DFT results

With MACE-MPA-0 (machine-learned potential), we obtain for SrCo2O3 (Cmmm) a unit cell volume of 172.0 Å³ and a number of formula units Z of 2.
With r2SCAN+rVV10, we obtain for CuCF6 (P21) a unit cell volume (Z = 2) of 209.6 Å³ and a volume per atom of 13.10 Å³.